First-principles data

[DFT-r2SCAN] Ba2TbO3Cl (P4/nmm): energy separation between the two highest valence bands = 0.00 eV
[r2SCAN+rVV10] C6H10N4O6 (C2/c): energy separation between the two highest valence bands = 0.00 eV
[r2SCAN+rVV10] Ag3Hg2In3Te8 (P-4): energy separation between the two highest valence bands = 0.00 eV
[r2SCAN+rVV10] Rb2MgBrCl3 (Immm): energy separation between the two highest valence bands = 0.02 eV
[r2SCAN+rVV10] CH4N2S (Pmc21): energy separation between the two highest valence bands = 0.20 eV
[r2SCAN+rVV10] KPb2ScCl8 (P2/m): energy separation between the two highest valence bands = 0.14 eV
[DFT-r2SCAN] HoPaN2Se (I4mm): energy separation between the two highest valence bands = 0.00 eV
[DFT-r2SCAN] Cs2RbF3 (Immm): energy separation between the two highest valence bands = 0.00 eV